DFT results

La2FeN3 in No. 15 was studied in DFT (r2SCAN), where its effective hole mass along a direction tilted 6° from the normal to the a–b plane equals 1.8 mₑ, its hole effective mass at 6° from the a axis equals 3.0 mₑ and its hole effective mass along b equals 15 mₑ.
Within r2SCAN+rVV10 with HSE06 band edges, Nb on Ti's site in TiF4 in Pnma (site 4c at 0.07 0.25 0.14) (remark: further charges may be stable) is found to have a trap level Et − Ev (0/+1) of 5.22 eV.
The (001) surface plane of SrCaSiO4 in No. 11 (outermost layer Sr, subsurface O) was studied in DFT (r2SCAN), where its mean tensile surface stress (τ11 + τ22)/2 equals 0.3 N/m.
Ca2NiPd in No. 225 was studied in HSEsol (remark: doubtful: a missing or small moment may come from starting with too little spin, or none), where its wavenumber of the lowest-lying optical phonon at the Brillouin zone centre (negative if imaginary) equals 76.57 cm^-1.
Ni7Ir3 in C2/m was studied in DFT (r2SCAN), where its Wulff shape elongation equals 1.009, its particle flatness (Wulff model) equals 1, its surface energy weighted by Wulff facet area fractions equals 2.20 J m⁻², its formation energy ΔEf for a 5 nm crystallite equals 0.252 eV/atom and its ECS sphericity equals 0.91.
The (001) surface plane of Ag2SiS3 in No. 14 (outermost layer half a plane of Ag, subsurface 2 S, Ag, S, 2 Si, S, Ag, 2 S and 2 Ag, from the bulk band edges) was studied in hybrid DFT (HSE06), where its surface ionization energy equals 6.08 eV.
Within DFT (r2SCAN), Zr8Co2IrCu in No. 21 is found to have a total spin magnetic moment with spin-orbit coupling of 0.46 μB per formula unit.
Within r2SCAN+U, Tl2HgUI6 in P1 is found to have a calculated direct band gap of 1.40 eV and a calculated band gap with SOC of 1.28 eV.
Within DFT (r2SCAN), ScTiP2 in No. 166 is found to have a volume-specific absorption cross-section σ_abs/V of a small sphere in H₂O (400–700 nm) of 14 μm²/μm³ and a volume-specific absorption cross-section σ_abs/V of a small sphere in H₂O (700–1350 nm) of 8.6 μm²/μm³.
Ta2FeCoPt4 in No. 65 (on the lattice of Ta2FeCoNi4) was studied in DFT-PBEsol, where its magnetic moment per atom equals 0.30 μ_B/atom.
Within r2SCAN+U, NiAu2InO6 in No. 15 is found to have a V/N of 11.9 Å³ per atom.
Within r2SCAN+rVV10, TlAgPSe3 in P21/c is found to have a calculated direct band gap of 1.68 eV and a calculated band gap with SOC of 1.62 eV.
Within r2SCAN and r2SCAN+rVV10, Ba8Sb4H2O in No. 139 (remark: has imaginary modes) is found to have a clamped-ion dielectric permittivity ε(∞) of 8.05, a refractive index of 2.84, a birefringence Δn of 0.081, a normal-incidence reflectance below the band gap of 0.229, an electronic part of the polarisability (αel) of 84.9 Å³ per formula unit and a max. polar LO freq. of 896 cm^-1.
Hf3SnSe7Te in No. 156 was studied in SG4 (remark: doubtful: the average over energy may be far from the value at the Fermi level itself, and can even change the other way), where its density of states N(E) averaged over approximately EF ± 0.4 eV equals 0.187 states/eV per atom.
Zn3Ge2Te5 in No. 160 was studied in hybrid DFT (HSE06), where its calculated bandgap energy equals 1.57 eV.
Within DFT (r2SCAN), Zr2TiNi2 in Immm is found to have a ⟨V_Bader⟩(Zr) of 16.3 Å^3, a ⟨V_Bader⟩(Ti) of 13.3 Å^3 and a ⟨V_Bader⟩(Ni) of 19.0 Å^3.
Within DFT (r2SCAN), Y2PdGa6 in No. 225 is found to have a reflectivity (450 nm) of 55 %, a reflectivity (550 nm) of 62 %, a reflectivity (633 nm) of 59 % and a reflectivity (650 nm) of 57 %.
Within DFT (r2SCAN), WH in No. 194 is found to have a ⟨V_Bader⟩(W) of 14.2 Å^3 and a ⟨V_Bader⟩(H) of 3.3 Å^3.
Within GW (G0W0@r2SCAN), Mg2HgTe3 in No. 9 is found to have a calculated bandgap energy of 2.51 eV.
Pd3PtIn4 in R-3m was studied in DFT (r2SCAN), where its formation energy from the elements equals -0.55 eV/atom.
Within r2SCAN+U, CaNi2O4 in No. 13 is found to have an rms vibrational amplitude of Ca in the a direction at 298 K of 0.087 angstrom, a √⟨u_b²⟩ of Ca at 298 K of 0.084 angstrom, a √⟨u_c²⟩ of Ca at 298 K of 0.075 angstrom, an rms vibrational amplitude of Ni in the a direction at 298 K of 0.060 angstrom, a √⟨u_b²⟩ of Ni at 298 K of 0.055 angstrom and a √⟨u_c²⟩ of Ni at 298 K of 0.067 angstrom.
Within DFT (r2SCAN), Pd3Cu4Au2 in C2/m is found to have a volume-specific absorption cross-section σ_abs/V of a small sphere in H₂O (400–700 nm) of 21 μm²/μm³ and a volume-specific absorption cross-section σ_abs/V of a small sphere in H₂O (700–1350 nm) of 4.7 μm²/μm³.
Within MACE-MPA-0 (machine-learned potential), Ca3Pd2 in No. 127 is found to have a K0 of 43 GPa.
CdI2-type CoI2 (at 300 K) was studied in r2SCAN+U+rVV10, where its lattice thermal conductivity along the a axis within a single 100 nm grain equals 2.4 W/m-K, its b-axis lattice thermal conductivity of a single 100 nm grain equals 2.4 W/m-K and its c-axis lattice thermal conductivity of a single 100 nm grain equals 0.39 W/m-K.
Within DFT (LDA), Y2Rh in No. 166 (on the lattice of La2Rh) is found to have a density of states N(E) averaged over approximately EF ± 0.2 eV of 0.873 states/eV per atom and a Fermi-surface average of vF of 3.357 10⁵ m/s.
CaDyScSe4 in Pnma was studied in hybrid DFT (HSE06) (remark: 4f levels left out), where its calculated direct band gap equals 1.79 eV.
Within vdW-DF2, Ta3S2 in No. 139 is found to have a density of states N(E) averaged over approximately EF ± 0.2 eV of 0.436 states/eV per atom.
Ba2RhGa7 in P-4m2 was studied in DFT (r2SCAN), where its worst-axis resistivity scaling figure of merit ρ0 × λ equals 39.0 ×10⁻¹⁶ Ω m².
Ti3Ag4 in No. 139 was studied in DFT (r2SCAN), where its elastic modulus c11 equals 154 GPa, its elastic modulus c12 equals 122 GPa, its elastic modulus c13 equals 104 GPa, its elastic modulus c33 equals 161 GPa, its elastic modulus c44 equals 77.2 GPa and its elastic modulus c66 equals 102 GPa.
Within DFT-PBEsol, the (11-20) surface plane of YScCu2Ga2 in No. 164 (4.2 Å film) is found to have a calculated bandgap energy of 0.00 eV.
Fe2S3N in No. 6 was studied in DFT-PBEsol, where its magnetic moment per atom equals 0.13 μ_B/atom.
C4H4N4O in No. 14 was studied in r2SCAN+rVV10 shifted to the HSE06 gap, where its long-wavelength index of refraction equals 1.64, its clamped-ion dielectric permittivity ε(∞) equals 2.67, its 589 nm refractive index equals 1.66, its birefringence Δn at long wavelengths equals 0.195, its birefringence value (Δn) at λ = 589 nm equals 0.206 and its constringence equals 41.